* pyrite-type germanium dioxide: SOGGA cell volume V 103.9 Å³, number of atoms in the cell 12
* RhPt6Ge (Amm2, #38): r2SCAN cell volume V (Z = 4) 500.5 Å³, volume per atom 15.64 Å³
* sulvanite copper niobium sulfide: r2SCAN cell volume V 164.9 Å³, number of atoms in the cell 8
* Ba2ZnBiN (P21/m, #11): r2SCAN+rVV10 cell volume V (Z = 2) 291.6 Å³, volume per atom 29.16 Å³
* AgAl5 (P2/m, #10): PBE cell volume V 100.6 Å³, number of formula units Z 1, volume per atom 16.77 Å³
* ordered AlAs0.75P0.25 (P-43m, #215): r2SCAN+rVV10 cell volume V (8 atoms) 177.0 Å³
* ScRh2NiB (P4/mmm): LDA cell volume V (5 atoms) 62.61 Å³, volume per atom 12.52 Å³
* PbCrF6 (R-3m, #166): SevenNet-0 (machine-learned potential) cell volume V (hexagonal axes, 24 atoms) 320.9 Å³
* VSnS2Se2 (P3m1, #156): PBE+D3(BJ) cell volume V 127.5 Å³, number of formula units Z 1, volume per atom 21.24 Å³
* Sn2SiO2 (I-4m2, #119): LDA cell volume V (Z = 2) 183.9 Å³
* YScO3 (R32): r2SCAN cell volume V (hexagonal axes, 30 atoms) 392.1 Å³
* In3Ga2AlAs3N3 (P3m1, #156): PBEsol cell volume V (24 atoms) 450.2 Å³